First-principles data

- T2-MgAl2C2 (P-3m1): evGW0 theoretical band gap 2.86 eV
- Nb5Si3/Ge (111): r2SCAN with HSE06 band edges electron barrier 0.61 eV, hole barrier 0.05 eV
- Rh2AlSi2 (C2/m): HSE density of states within about 0.4 eV of the Fermi level 0.196 states/eV per atom
- Pd2W2Mo3N3 (P3m1): r²SCAN (remark: with spin-orbit coupling) energy above competing phases 66 meV/atom
- Cu2ZnGeSe2S2 (Pmn21), interstitial H, in the growth that favours it most: r2SCAN with HSE06 band edges formation energy with Fermi level in mid gap 1.82 eV
- Li2CdSiO4 (Pmn21), (1 2 0) surface plane, terminated by Li over CdO, O and LiO2: r²SCAN theoretical gap at face 3.27 eV
- Mg5Ag6Zn (Immm): r²SCAN elastic constant (C11) 135 GPa, elastic constant (C12) 64.7 GPa, elastic constant (C13) 24.2 GPa, elastic constant (C22) 90.1 GPa, elastic constant (C23) 66.5 GPa, elastic constant (C33) 132 GPa
- SrIr2InSn (P4/nmm): r²SCAN energy of formation -0.48 eV per atom